We ran r2SCAN+rVV10 on trigonal Cd3MnBa2Sb4 (P3m1) and found that its density-of-states mass of the electrons is 0.34 mₑ, its electron mass in the lightest direction is 0.09 mₑ, its electrons' distance to the next band at their edge is 0.35 eV, its density-of-states mass of the holes is 0.38 mₑ, its hole mass in the lightest direction is 0.22 mₑ and its hole mass in the heaviest direction is 0.61 mₑ.

Measurements on bulk SnTe (NaCl type, Fm-3m) find a band gap of 0.18 eV (at L). We ran LDA on rocksalt tin monotelluride (001) (Fm-3m) (6.3 Å film) and found that its calculated band gap is 0.49 eV.

When trigonal Cs3Sb2I3Br6 (P3m1) is calculated with at 0 K, r2SCAN+rVV10, the largest clamped Pockels coefficient r is 2.44 pm/V, the largest clamped n³r is 24.6 pm/V and the clamped n³r over the permittivity along the field in the best direction is 1.87 pm/V.

When tetragonal ordered K0.6Na0.4Br (I4/mmm) is calculated with r2SCAN, the calculated smallest direct gap is 4.802 eV.

We ran PBE on orthorhombic Mo2W2Nb (010) (Fmmm) (4.5 Å film) (remark: doubtful: it includes the strain energy of another functional's geometry) and found that its surface energy is 2.76 J/m².

We ran r2SCAN+rVV10 on ZnY2Se4 spinel and found that its lowest optical vibration at Γ is 51 cm⁻¹ and its top vibration frequency is 252 cm⁻¹.

We ran r2SCAN, from the optical spectrum on monoclinic SnCu2Te3 (Pm) (wavelength: 633, thickness: 10) and found that its plasma energy of the free electrons is 3.54 eV.

When rhombohedral InScTeSe (R3m) is calculated with r2SCAN+rVV10, the net magnetic moment is 0.00 μB per atom.